Crystal, Method, Result
gold(100)/strontium bromide (001), r2SCAN+rVV10, shortest distance across 2.63 Å; interface dipole 0.478 eV
"ruthenium monosilicide (110)/trigonal silica(10-11), fit 2", r2SCAN+rVV10, shortest distance across 1.67 Å
nickel germanide (001)/manganese titanate (01-12), r2SCAN+rVV10, shortest distance across 1.87 Å; interface dipole 0.503 eV
Fm-3m YSb(100) on I41/amd HfSiO4(110), r2SCAN+rVV10, shortest distance across 2.24 Å; interface dipole -0.26 eV
tantalum diantimonide (20-1)/silica(100) [I-42d], r2SCAN+rVV10, shortest distance across 1.97 Å
Pd20Te7(11-20)/trigonal lanthanum oxide (0001), r2SCAN+rVV10, shortest distance across 2.18 Å; interface dipole 1.07 eV
P63/mmc Os(0001) on P3221 SiO2(01-11), r2SCAN+rVV10, shortest distance across 2.00 Å; interface dipole 0.55 eV
rhenium(10-11)/TiP2S6(100), r2SCAN+rVV10, shortest distance across 2.26 Å; interface dipole -0.18 eV